{"compound": "MnPd₆Pt", "space_group": "#225", "method": "r²SCAN", "mean net atomic charge of Mn from Bader analysis [e]": 1.00, "mean net atomic charge of Pd from Bader analysis [e]": -0.12, "mean net atomic charge of Pt from Bader analysis [e]": -0.25}